Simulation summary

Y2AgSe (space group Cmcm) was studied in DFT-r2SCAN, where its volume of the unit cell equals 392.1 Å³ and its number of atoms in the cell equals 16. thallium antimony ditelluride (TlSbTe2) (space group R-3m) was studied in r²SCAN+rVV10, where its cell volume (hexagonal axes, Z = 3) equals 399.5 Å³. LiWO2 (space group F-43m) was studied in DFT-r2SCAN, where its unit cell volume (64 atoms) equals 586.9 Å³. Within r²SCAN+rVV10, Ag4TeSe5 (space group P-1) is found to have a cell volume V of 482.2 Å³ and a number of formula units Z of 2. Within DFT-PBE, Ti2Sn (space group P63/mmc) is found to have a conventional cell volume (6 atoms) of 110.3 Å³. TaNSe (space group P21/c) was studied in MACE-MPA-0 (machine-learned potential), where its conventional cell volume equals 178.2 Å³ and its number of formula units Z equals 4. KCs2BP2 (space group I4/mmm) was studied in DFT-PBEsol, where its volume of the unit cell equals 452.7 Å³ and its number of atoms in the cell equals 12. Within vdW-DF-cx, Sc4GeAsTe2 (space group P2/m) is found to have a conventional cell volume (8 atoms) of 180.2 Å³. Nb2PtAl (space group Fm-3m) was studied in DFT-r2SCAN, where its unit cell volume (Z = 4) equals 270.1 Å³. RuRhGa2 (space group Fm-3m) was studied in LAK, where its unit cell volume equals 225.0 Å³, its number of atoms in the cell equals 16 and its volume per atom equals 14.06 Å³. Within PET-OMAD-S (machine-learned potential), TiPd2Zn (space group P4/mmm) is found to have a conventional cell volume (Z = 1) of 58.31 Å³ and a volume per atom of 14.58 Å³. Within revTPSS, Cs2LaYO4 (space group P2/m) is found to have a unit-cell volume of 158.5 Å³ and a number of atoms in the cell of 8. stannite Cu2HgSiTe4 (space group I-42m) was studied in MACE-MPA-0+D3(BJ) (machine-learned potential), where its unit cell volume (Z = 2) equals 443.9 Å³. Within DFT-r2SCAN, CuPdF4 (space group C2/m) is found to have a unit cell volume of 153.1 Å³ and a number of atoms in the cell of 12. zinc telluride (ZnTe) (space group F-43m) was studied in PET-OMat-S+D3(BJ) (machine-learned potential), where its unit cell volume equals 225.6 Å³, its number of atoms in the cell equals 8 and its volume per atom equals 28.20 Å³. Within DFT-r2SCAN, LaAu2 (space group P6/mmm) is found to have a cell volume V (3 atoms) of 72.92 Å³.